Computed values

r²SCAN+rVV10 run on Ga2RaSe4 in Cccm, no. 66 finished: Ga–Se nearest-neighbor distance = 2.40 angstrom, Ra–Se nearest-neighbor distance = 3.44 angstrom
r²SCAN run on Rh7B3 in P63mc, (21-31) surface finished: surface energy per unit area = 2.2 J/m^2